Task: estimate the r²SCAN+rVV10 result for C11H24N2O4 (P1).
Answer: switching barrier upper bound 136 meV/atom, polar well depth upper bound 136 meV/atom and non-polar reference's energy above the crystal 136 meV/atom

Q: What does DFT (r2SCAN) give for Al1 O6 Y3 (Cmc21)?
A: The switching barrier upper bound is 277 meV/atom, the polar well depth upper bound is 258 meV/atom, the ideal switching field upper bound is 327 MV/cm and the non-polar reference's energy above the crystal is 258 meV/atom.